Simulation summary

PW91 gives Hf₃Co₃Ge₂Si [P6̄2m, #189] (remark: doubtful; another spin order may be lower) a total magnetic moment of 0.56 μB per formula unit.
HSE06 hybrid DFT gives rutile-type CoF₂ a total magnetic moment per formula unit of 0.00 μB.